Simulation summary

film of Au (100) on FeF2 (001) by r2SCAN+rVV10 (remark: this method failed a lab check: work of separation) → separation work 1.05 J/m²
Ba4Bi2S (I4/mmm) by AM05 → E_form -1.28 eV atom⁻¹